Ba3CaSb2O6 in P-3m1 | r2SCAN | real part of the dielectric function at 633 nm 0.39 | Im(ε) at 633 nm 4.0